First-principles data

| Crystal | Space group | Theory | Elastic modulus c44 [GPa] | Elastic modulus c55 [GPa] | Elastic modulus c66 [GPa] | Elastic modulus c15 [GPa] | Elastic modulus c25 [GPa] | Elastic modulus c35 [GPa] |
|---|---|---|---|---|---|---|---|---|
| ZrTi2NiPd3As4 | #6 | r²SCAN | 62.1 | 47.0 | 65.7 | 0.6 | 0.8 | 2.5 |